## AlPdNiSc (space group #216)
DFT-r2SCAN results
cell volume (16 atoms): 237.1 Å³